Simulation summary

r²SCAN gives rock-salt HfC [Fm-3m] an average Bader volume per Hf atom of 11.1 Å^3 and an average Bader volume per C atom of 13.9 Å^3. r2SCAN+rVV10 predicts that β-caesium lead bromide has an average Bader volume per Cs atom of 42.4 Å^3, an average Bader volume per Pb atom of 24.4 Å^3 and an average Bader volume per Br atom of 42.8 Å^3. r²SCAN gives TiVIr6 [P4/mmm] an average Bader volume per Ti atom of 8.3 Å^3, an average Bader volume per V atom of 8.4 Å^3 and an average Bader volume per Ir atom of 15.9 Å^3. r²SCAN gives Eu3Cu2Zn2P4 [P-3m1] an average Bader volume per Eu atom of 19.2 Å^3, an average Bader volume per Cu atom of 15.4 Å^3, an average Bader volume per Zn atom of 14.1 Å^3 and an average Bader volume per P atom of 24.5 Å^3. r²SCAN predicts that ScHf5 [P-62m] has an average Bader volume per Sc atom of 12.8 Å^3 and an average Bader volume per Hf atom of 24.4 Å^3. r2SCAN+U gives Cs2LiPuI5 [Cmc2_1] an average Bader volume per Cs atom of 41.8 Å^3, an average Bader volume per Li atom of 4.4 Å^3, an average Bader volume per Pu atom of 26.9 Å^3 and an average Bader volume per I atom of 59.5 Å^3. r²SCAN gives FePd4Zn [P4/mmm] an average Bader volume per Fe atom of 10.3 Å^3, an average Bader volume per Pd atom of 16.2 Å^3 and an average Bader volume per Zn atom of 10.7 Å^3. r²SCAN predicts that AgAu4In [Cmmm] has an average Bader volume per Ag atom of 15.8 Å^3, an average Bader volume per Au atom of 19.5 Å^3 and an average Bader volume per In atom of 15.4 Å^3. r2SCAN+rVV10 gives lead monotelluride [P6_3/mmc] an average Bader volume per Pb atom of 29.0 Å^3 and an average Bader volume per Te atom of 39.9 Å^3. r²SCAN predicts that Pt3Ge [C2/m] has an average Bader volume per Pt atom of 16.8 Å^3 and an average Bader volume per Ge atom of 11.1 Å^3. r2SCAN+rVV10 predicts that Sr10As4O3 [I4/mmm] has an average Bader volume per Sr atom of 20.1 Å^3, an average Bader volume per As atom of 47.3 Å^3 and an average Bader volume per O atom of 15.4 Å^3. r²SCAN gives dimercury(I) monofluorophosphate [Ibam] an average Bader volume per Hg atom of 27.9 Å^3, an average Bader volume per P atom of 2.9 Å^3, an average Bader volume per O atom of 15.2 Å^3 and an average Bader volume per F atom of 17.2 Å^3. r2SCAN+rVV10 predicts that Na2SrCeBr8 [P2/m] has an average Bader volume per Na atom of 9.8 Å^3, an average Bader volume per Sr atom of 19.8 Å^3, an average Bader volume per Ce atom of 18.8 Å^3 and an average Bader volume per Br atom of 42.5 Å^3. r²SCAN predicts that Cs3P6N11 [P4_132] has an average Bader volume per Cs atom of 34.8 Å^3, an average Bader volume per P atom of 3.4 Å^3 and an average Bader volume per N atom of 16.4 Å^3. r2SCAN+rVV10 gives BaGa4Se7 [Pmn21] an average Bader volume per Ba atom of 29.8 Å^3, an average Bader volume per Ga atom of 14.1 Å^3 and an average Bader volume per Se atom of 32.2 Å^3. r²SCAN gives YRh2Pt3 [Cmmm] an average Bader volume per Y atom of 14.8 Å^3, an average Bader volume per Pt atom of 18.8 Å^3 and an average Bader volume per Rh atom of 16.7 Å^3. r²SCAN gives NaZr2(AsO4)3 [R-3c] an average Bader volume per Na atom of 9.8 Å^3, an average Bader volume per Zr atom of 10.1 Å^3, an average Bader volume per As atom of 7.8 Å^3 and an average Bader volume per O atom of 17.9 Å^3. r²SCAN predicts that InNbS2 [P6_3/mmc] has an average Bader volume per In atom of 24.7 Å^3, an average Bader volume per Nb atom of 13.2 Å^3 and an average Bader volume per S atom of 21.7 Å^3. r2SCAN+rVV10 predicts that C26H22N4O6 [P-1] has an average Bader volume per C atom of 9.9 Å^3, an average Bader volume per H atom of 4.9 Å^3, an average Bader volume per O atom of 15.6 Å^3 and an average Bader volume per N atom of 14.0 Å^3. r2SCAN+rVV10 gives Ba2ThUS6 [P21/c] an average Bader volume per Ba atom of 27.6 Å^3, an average Bader volume per Th atom of 20.6 Å^3, an average Bader volume per U atom of 19.5 Å^3 and an average Bader volume per S atom of 32.2 Å^3. r²SCAN predicts that MgSb2O6 [P42/mnm] has an average Bader volume per Mg atom of 4.5 Å^3, an average Bader volume per Sb atom of 8.9 Å^3 and an average Bader volume per O atom of 13.1 Å^3. r²SCAN gives neodymium disulfide [P2_1/c] an average Bader volume per Nd atom of 18.2 Å^3 and an average Bader volume per S atom of 24.2 Å^3. r²SCAN gives Ra2CdWO6 [Fm-3m] an average Bader volume per Ra atom of 25.1 Å^3, an average Bader volume per Cd atom of 13.6 Å^3, an average Bader volume per W atom of 8.5 Å^3 and an average Bader volume per O atom of 13.2 Å^3. r2SCAN+U gives RbNiFeF6 [P312] an average Bader volume per Rb atom of 26.9 Å^3, an average Bader volume per Ni atom of 9.0 Å^3, an average Bader volume per Fe atom of 7.3 Å^3 and an average Bader volume per F atom of 15.6 Å^3.